delafossite ScCuO$_2$ (R$\bar{3}$m); r2SCAN (remark: doubtful: two programs disagree under PBEsol); average linear CTE at room temperature: 3.408 ×10⁻⁶ K⁻¹
Si (Ia-3), at 4 GPa; r2SCAN (remark: doubtful); average linear CTE at room temperature: 1.408 ×10⁻⁶ K⁻¹; Grüneisen γ(300 K): 0.246 [measured: Si (Fd-3m) at ambient pressure: Grüneisen parameter 0.46 (thermal Grüneisen parameter); Si (diamond structure, Fd-3m) at ambient pressure: linear thermal expansion coefficient 2.6 10⁻⁶/K (298 K)]